1. zinc blende CoN: r2SCAN meta-GGA density 6.31 g cm⁻³, atomization energy per atom 4.65 eV/atom, density of states at the Fermi level 0.471 per eV per atom
2. Cu4 Rh1 Y1 (Cmmm, #65): r2SCAN meta-GGA elastic tensor component C44 59.0 GPa, elastic tensor component C55 51.5 GPa, elastic tensor component C66 63.5 GPa